Calculated properties

Zr2TiS3Cl3 [Pmmn] was studied in r2SCAN+rVV10, where its minimum plasma energy over polarizations equals 0.07 eV, its median-to-maximum ratio of the plasma frequencies along the three principal axes equals 0.10, its solar absorptivity of a planar surface equals 67 %, its visible light transmission (VLT) at 10 nm film thickness equals 78 %, its localized surface plasmon resonance quality factor −ε1/ε2 at 633 nm equals 0.00 and its reflectance at 633 nm equals 18 %.
the rhodium telluride RhTe2 [P-3m1, #164] (wavelength: 1064, thickness: 10) was studied in DFT (r2SCAN), where its minimum plasma energy over polarizations equals 4.73 eV, its median-to-maximum ratio of the plasma frequencies along the three principal axes equals 1, its reflectance at 1064 nm equals 63 %, its localized surface plasmon resonance quality factor −ε1/ε2 at 1064 nm equals 0.51, its lightness L* equals 80 and its a* equals -1.
Na6Zn5Mo11N22 [P3m1] was studied in r2SCAN+rVV10, where its minimum plasma energy over polarizations equals 0.01 eV, its median-to-maximum ratio of the plasma frequencies along the three principal axes equals 1, its solar absorptivity of a planar surface equals 67 %, its visible light transmission (VLT) at 10 nm film thickness equals 48 %, its localized surface plasmon resonance quality factor −ε1/ε2 at 633 nm equals 0.00 and its reflectance at 633 nm equals 31 %.
Within DFT-PBEsol, CaHfZrN3 [P3m1] (wavelength: 555, thickness: 200) is found to have a minimum plasma energy over polarizations of 3.00 eV, a median-to-maximum ratio of the plasma frequencies along the three principal axes of 1, an optical transmission window width above the lowest-energy plasmon of 0.00 eV, a reflectance at 555 nm of 15 %, a localized surface plasmon resonance quality factor −ε1/ε2 at 555 nm of 0.00 and a lightness L* of 48.